DFT results

Compound; Symmetry; System; Functional; (11-20) out-of-plane strain [%]
cinnabar (HgS); P3221; +0.8% biaxial strain in the (11-20) plane; r2SCAN+D3(BJ); -0.528
AgAlO2; No. 194; -0.75% biaxial strain parallel to (11-20); r2SCAN meta-GGA; 0.389